First-principles data

Calculations on tetragonal Bi2 I1 O4 Y1 (P4/mmm, tetragonal) with DFT-r2SCAN yield an electrons per atom (filled shells, Y 4d) of 1.1, a band centre from the valence band top (filled shells, Y 4d) of -3.30 eV, an electrons per atom (filled shells, Bi 6s) of 1.7, a band centre from the valence band top (filled shells, Bi 6s) of -8.68 eV, an electrons per atom (filled shells, Bi 6p) of 1.5 and a band centre from the valence band top (filled shells, Bi 6p) of -3.75 eV.
Calculations on tetragonal Ca2 Ga1 Zn1 (P4/mmm, tetragonal) with DFT-r2SCAN yield a resistivity times mean free path along worst axis of 16.0 ×10⁻¹⁶ Ω m².
Calculations on hexagonal H2 Ra1 (P6_3/mmc, hexagonal) with r2SCAN shifted to the HSE06 gap with spin–orbit coupling yield a refractive index at long wavelengths of 2.06, an electronic permittivity of 4.24, a refractive index at 589 nm of 2.15, a birefringence at long wavelengths of 0.037, a birefringence at 589 nm of 0.041 and a Abbe number of 16.
Calculations on monoclinic F6 I1 S6 Sb1 (P2/c, monoclinic) with r2SCAN+rVV10 yield an electrons per atom (filled shells, I 5p) of 4.8, a band centre from the valence band top (filled shells, I 5p) of -1.43 eV, an electrons per atom (filled shells, F 2p) of 5.6 and a band centre from the valence band top (filled shells, F 2p) of -3.96 eV.